{"compound": "cesium aluminum oxide (CsAlO2)", "space_group": "I4_1/amd, #141", "method": "HSE", "unit cell volume [Å³]": 268.7, "number of formula units Z": 4}